Simulation summary

## Ba2In6Cd (space group P-3m1)
MACE-MPA-0 (machine-learned potential) results
unit cell volume (9 atoms): 274.3 Å³

## In3AlAsSb3 (space group Cm, #8)
r2SCAN results
unit cell volume (16 atoms): 513.0 Å³

## Ta2WSi6 (space group C222, #21)
PBE results
unit cell volume: 257.7 Å³
number of atoms in the cell: 18

## Y2CTe (space group R-3m, #166)
r2SCAN results
unit cell volume (hexagonal axes): 269.0 Å³
number of formula units Z: 3
volume per atom: 22.42 Å³

## Cs2Ga2As2O (space group C2/m, #12)
r2SCAN+rVV10 results
unit cell volume: 363.6 Å³
number of atoms in the cell: 14

## Mo2SSe3 (space group P3m1, #156)
r2SCAN+rVV10 results
unit cell volume (6 atoms): 120.0 Å³
volume per atom: 20.00 Å³

## In2SSe2 (space group Cm, #8)
PET-OMAD-S (machine-learned potential) results
unit cell volume: 276.3 Å³
number of atoms in the cell: 10
volume per atom: 27.63 Å³

## Ni7Cu2 (space group P-31m, #162)
r2SCAN results
unit cell volume (9 atoms): 96.27 Å³

## SrAg4BaO4 (space group C2, #5)
PBEsol results
remark: doubtful: it relaxed to a cell whose proportions differ from the given one's by over 8%
unit cell volume (20 atoms): 343.4 Å³
volume per atom: 17.17 Å³

## Ba2La2As3 (space group R-3m)
r2SCAN+rVV10 results
unit cell volume (hexagonal axes, Z = 3): 781.4 Å³

## SnMoS2Se2 (space group P3m1, #156)
rVV10 results
unit cell volume (6 atoms): 133.9 Å³
volume per atom: 22.32 Å³

## In3Al5N8 (space group P3m1, #156)
PET-OMAD-S (machine-learned potential) results
unit cell volume (16 atoms): 196.5 Å³
volume per atom: 12.28 Å³